Computed values

PET-OMAD-S (machine-learned potential) predicts that a neutral Pd-on-Hf antisite in Hf2Pd9Sn (P4/mmm) (24-atom cell, from the pure elements) has a defect formation enthalpy ΔHf of 3.45 eV.